Crystal, Symmetry, Functional, Result
C8H6MoO3, P21/c, r²SCAN+rVV10, cell volume V 818.6 Å³; number of atoms in the cell 72
K3 Li1 O6 Ti2, C2/m, hybrid DFT (HSE06), cell volume V (24 atoms) 295.0 Å³
YAuS2, P2/m, PET-OMAD-S (machine-learned potential), cell volume V 180.2 Å³; number of formula units Z 2
Ga7 Ni3, Im-3m, DFT-PBE, cell volume V 609.6 Å³; number of formula units Z 4; volume per atom 15.24 Å³
TiNbCAs, P4/mmm, DFT-PBEsol, cell volume V 55.53 Å³; number of formula units Z 1
Ge2SeTe, P4/mmm, DFT-PBEsol, cell volume V 94.36 Å³; number of atoms in the cell 4
In3 Sc1 Ta2, Cmmm, DFT (r2SCAN), cell volume V (Z = 2) 242.2 Å³
F6 In2 Si1, Fm-3m, r²SCAN+rVV10, cell volume V 578.9 Å³; number of atoms in the cell 36
Ni1 P2, C2/c, DFT (r2SCAN), cell volume V (24 atoms) 350.2 Å³; volume per atom 14.59 Å³
Hf2GeN2O3, Cmc21, MACE-MPA-0+D3(BJ) (machine-learned potential), cell volume V 421.8 Å³; number of formula units Z 4
CuCdInO3, P3m1, DFT-PBEsol, cell volume V 72.41 Å³; number of formula units Z 1
Hf1 Ru4 Zr5, P4/mmm, DFT-PBEsol, cell volume V 178.1 Å³; number of formula units Z 1
AlGa2N3, Cc, DFT-PBEsol, cell volume V 265.5 Å³; number of formula units Z 4; volume per atom 11.06 Å³
Nb1 Ta2, P-3m1, DFT (r2SCAN), cell volume V 54.12 Å³; number of atoms in the cell 3
TmCuW2O8, P2/c, DFT (r2SCAN), cell volume V (Z = 2) 286.3 Å³
Chevrel-phase LaMo6S8, -, DFT (r2SCAN), "cell volume V (hexagonal axes, Z = 3) 846.4 Å³; volume per atom 18.81 Å³"
Au1 Mg1 Y2, Fm-3m, DFT (r2SCAN), cell volume V 395.1 Å³; number of atoms in the cell 16; volume per atom 24.69 Å³
Se4 Ta1 Te2 Ti2, P3m1, r²SCAN+D3(BJ), cell volume V (Z = 1) 220.3 Å³; volume per atom 24.48 Å³
Cl2 Cu5 P1 S4, Amm2, DFT (r2SCAN), cell volume V 409.7 Å³; number of formula units Z 2
Pd2 Sc2 Sn1, P4/mbm, DFT (r2SCAN), cell volume V 189.4 Å³; number of atoms in the cell 10; volume per atom 18.94 Å³
Cs1 Rb1 Te1, F-43m, DFT (r2SCAN), cell volume V 676.0 Å³; number of formula units Z 4
Mn1 O6 Pa1 Ti1, C2/c, r²SCAN+U, cell volume V 437.8 Å³; number of formula units Z 4
Ag3 Cs1 Pr2 Te5, Cmcm, r²SCAN+rVV10, cell volume V 1417 Å³; number of formula units Z 4; volume per atom 32.21 Å³
C3 Ge1 Si3 Sn1, R3m, DFT (LDA), cell volume V (hexagonal axes) 330.1 Å³; number of atoms in the cell 24; volume per atom 13.75 Å³
Ir1 Ti1 Zn2, F-43m, SCAN+rVV10, cell volume V (Z = 4) 221.4 Å³; volume per atom 13.84 Å³
Ba1 Hf2 O6 Sn1, Fm-3m, r²SCAN+rVV10, cell volume V 566.7 Å³; number of atoms in the cell 40
Mg1 Pb1 Se1 Te1, P-1, DFT (r2SCAN), cell volume V (8 atoms) 221.0 Å³; volume per atom 27.63 Å³
Ge1 Ir1 V1, F-43m, DFT-PBEsol, cell volume V 192.5 Å³; number of formula units Z 4; volume per atom 16.04 Å³
In1 Rb2 Sc1 Se4, I-42m, DFT-PBEsol, cell volume V 469.5 Å³; number of formula units Z 2
Cs1 Na1 S2, Imm2, DFT (r2SCAN), cell volume V 302.8 Å³; number of atoms in the cell 8
C1 Hf1 Mo1, P3m1, DFT (r2SCAN), cell volume V (Z = 1) 42.25 Å³
Ba4 Ca1 Te5, R-3m, MACE-MPA-0 (machine-learned potential), "cell volume V (hexagonal axes, 30 atoms) 1257 Å³"